Computed values

Co₆MgGe₆ (Immm)
functional: r²SCAN
energy above hull (E_hull): 52 meV per atom
atomisation energy per atom: 4.18 eV per atom
DOS(EF): 0.29 per eV per atom
bare electronic specific heat coefficient γ: 8.8 mJ/(mol K²)
theoretical density: 8.13 g/cm³

Sn₂AuPt (Pmmn)
functional: r²SCAN
energy above hull (E_hull): 62 meV per atom
atomisation energy per atom: 4.21 eV per atom
DOS(EF): 0.36 per eV per atom
bare electronic specific heat coefficient γ: 3.44 mJ/(mol K²)
theoretical density: 11.91 g/cm³
ΔHf (incl. SOC): -0.289 eV per atom